DFT results

Compound & Symmetry & System & Functional & Remark & Result \\
\hline
TiTa2NbC4 & P2/m & - & DFT-r2SCAN & - & B_0 312 GPa \\
AgCd2GaSe4 & I-42m & holes & HSE06 + spin-orbit coupling & - & Seebeck coefficient S at T = 300 K and doping concentration 1e+18 cm⁻³ 467 μV K⁻¹; Seebeck coefficient S at T = 300 K and doping concentration 1e+19 cm⁻³ 278 μV K⁻¹; Seebeck coefficient S at T = 300 K and doping concentration 1e+20 cm⁻³ 133 μV K⁻¹; Seebeck coefficient S at T = 300 K and doping concentration 1e+21 cm⁻³ 52 μV K⁻¹ \\
Fm-3m LiBr (100) deposited on P-43m Cu3NbS4 (100) & - & - & r2SCAN+rVV10 with HSE06 band edges & - & VBM of the film relative to the substrate -1.27 eV; CBM of the film relative to the substrate 2.29 eV \\
amorphous Sn49Si30Zn21 oxide & - & - & DFT-r2SCAN & a learned potential made the glass & zero-frequency dielectric constant 11.3 \\